Simulation summary

HSE06+BSE run on Na4H2O2BrCl [Pm] finished: binding energy of the lowest direct exciton = 0.756 eV, energy of the lowest bright exciton = 4.283 eV, refractive index at 589 nm with excitons = 1.727